Within HSE06 with spin–orbit coupling, electron transport in Cu2Ga2Te3S (C2) is found to have a S at carrier concentration 1e+18 cm⁻³ and T = 300 K of -266 μV K⁻¹, a S at carrier concentration 1e+19 cm⁻³ and T = 300 K of -137 μV K⁻¹ and a S at carrier concentration 1e+20 cm⁻³ and T = 300 K of -71 μV K⁻¹.
Within r2SCAN with spin–orbit coupling, electron transport in Bi3InSn2Se8 (bismuth indium tin selenide) (C2/m) (remark: The undoped crystal's own electrons and holes change the coefficient by 10 μV/K or more up to 10¹⁹ per cm³ at 300 K, up to 10¹⁹ at 600 K and up to 10²⁰ at 900 K, and the second set's often at heavier doping and lower temperature too. Those values hang on the gap, and on giving electrons and holes the same relaxation time. r2SCAN usually makes a gap too narrow. HSE06 gives these bands a gap of 0.08 eV) is found to have a S at carrier concentration 1e+18 cm⁻³ and T = 300 K of -74 μV K⁻¹, a S at carrier concentration 1e+19 cm⁻³ and T = 300 K of -103 μV K⁻¹ and a S at carrier concentration 1e+20 cm⁻³ and T = 300 K of -29 μV K⁻¹.